Computed values

Pa2CoSb4 (protactinium cobalt antimonide) in P-4m2, no. 115 by r2SCAN+rVV10 → energy above competing phases -5 meV/atom, states at Fermi level 0.32 per eV per atom